First-principles data

When MnFeSe2I (C2/m) is calculated with r2SCAN+rVV10, the unit cell volume is 501.4 Å³ and the number of atoms in the cell is 20.